Calculated properties

HSE06 hybrid DFT gives a substitutionally disordered alloy of MgSi(P₀.₈₈₃₅As₀.₁₁₆₅)₂ (I4̄2d, No. 122) a calculated band gap with spin-orbit coupling of 1.93 eV and a calculated gap bowing of 0.30 eV.

PET-OMAD-S (machine-learned potential) gives InCdSr₄Si₂ (Pmm2, No. 25) (1/1 SL) a volume of 30.6 Å³ per atom.

r2SCAN meta-GGA predicts that Zn₂Mg₃Au (Amm2, No. 38) has a formation energy of -0.24 eV per atom.

r²SCAN+rVV10 predicts that ZnCd₄Te₅ (R3m, No. 160) has an electron density of states mass of 0.10 m_e, an effective density of conduction states at 300 K of 8.3e+17 per cm³, a distance to the next conduction band of 0.61 eV, a hole mass of 0.64 m_e, a hole density of states mass of 1.3 m_e and an effective density of valence states at 300 K of 3.7e+19 per cm³.

r²SCAN+rVV10 predicts that ZnSrCs₂Cl₆ (Fm3̄m, No. 225) has an energy above hull of 44 meV/atom, a cohesive energy of 3.57 eV/atom and a density of 3.58 g/cm³.

r²SCAN+rVV10 predicts that Cd₂KSbBr₈ (P2/m, No. 10) has a volume of 31.4 Å³ per atom.

rev-vdW-DF2 predicts that AuK₂Rb₂ICl₂ (P2/m, No. 10) has a volume of 38.7 Å³ per atom.

r2SCAN meta-GGA gives Yb4As2O (I4/mmm) a shear modulus of 46.3 GPa, a Young's modulus of 114 GPa, a Poisson ratio of 0.23, a density of 9.28 g/cm³, a hydrostatic bulk modulus of 69.6 GPa and a universal anisotropy index of 0.24.

r²SCAN+U gives MoMgF₅ (C2/c, No. 15) an energy above hull of 69 meV/atom and a density of 3.79 g/cm³.

r2SCAN meta-GGA predicts that KTi4O6 (P21/m) has a largest atomic moment of 0.46 μB, a magnetisation of 0.00 T and a size of the spin polarisation at Fermi level of 0.00 %.

r2SCAN meta-GGA predicts that zinc chromate (Cmcm, No. 63) has an energy above hull of 0.0 meV/atom, a cohesive energy of 4.49 eV/atom and a density of 4.21 g/cm³.

r2SCAN meta-GGA predicts that Pt₉Mn₂Sc (P4/mmm, No. 123) has a mean Bader basin volume (Sc) of 9.0 Å³, a mean Bader basin volume (Mn) of 9.6 Å³ and a mean Bader basin volume (Pt) of 17.2 Å³.

N12 gives Zn₂Cu₇Ca₃ (R3̄m, No. 166) a density of states within about 0.4 eV of the Fermi level of 0.470 states/eV per atom.

r²SCAN+rVV10 predicts that a Pd(111) coating on CoSi₂(111) (remark: this method failed its lab check) has a work of separation of 4.20 J/m², a work of adhesion (at most twice the metal's surface energy) of 3.78 J/m² and a contact angle of 0 degrees.

HSE06 hybrid DFT gives FeCaF₅ (P2₁/c, No. 14) a calculated band gap of 5.10 eV.

r2SCAN meta-GGA gives Ga₅Ba₄ (P6₃/mmc, No. 194) a formation energy of -0.48 eV per atom.

r²SCAN+D3(BJ) predicts that InPd₃Mg₄ (P4/mmm, No. 123) has a calculated band gap of 0.00 eV.

r2SCAN meta-GGA predicts that AuCaSi (Imm2, No. 44) has an elastic constant (C11) of 182 GPa, an elastic constant (C12) of 42.9 GPa, an elastic constant (C13) of 56.1 GPa, an elastic constant (C22) of 119 GPa, an elastic constant (C23) of 55.7 GPa and an elastic constant (C33) of 158 GPa.

r2SCAN meta-GGA predicts that the (112) surface of Ti2Pt2GaSb (I-42d) (ending in Ti over Ti and 2 Pt) has a work function of 3.61 eV.

r²SCAN+SOC predicts that TlAu₃Rb₂ (Pmma, No. 51) (remark: The undoped crystal's own electrons and holes change the coefficient by 10 μV/K or more up to 10²⁰ per cm³ at 300 K, up to 10²⁰ at 600 K and up to 10²¹ at 900 K, and the second set's often at heavier doping and lower temperature too. Those values, of which some even have their sign reversed, hang on the overlap, and on giving electrons and holes the same relaxation time. r2SCAN can close a real gap. HSE06 gives these bands no gap) has a undoped conductivity over relaxation time (a, 300 K) of 58 ×10¹⁸ per Ω m s, a undoped conductivity over relaxation time (a, 600 K) of 58 ×10¹⁸ per Ω m s, a undoped conductivity over relaxation time (a, 900 K) of 61 ×10¹⁸ per Ω m s, a undoped conductivity over relaxation time (b, 300 K) of 39 ×10¹⁸ per Ω m s, a undoped conductivity over relaxation time (b, 600 K) of 42 ×10¹⁸ per Ω m s and a undoped conductivity over relaxation time (b, 900 K) of 46 ×10¹⁸ per Ω m s.

GGA-PBEsol gives PtBa₄P (P2/m, No. 10) (ε_biax = +0.5% in the (010) plane) a volume of 46.0 Å³ per atom.

r2SCAN meta-GGA gives Zr3CuZn8 (R3m) a states at the Fermi level of 0.36 per eV per atom.

r²SCAN+U gives CrMn₇O₁₆ (P2/m, No. 10) a calculated band gap of 0.71 eV.

r2SCAN meta-GGA gives Zn₅AgCo₂Mg₂ (P4/mbm, No. 127) a site moments (Mg) of 0.00 μB.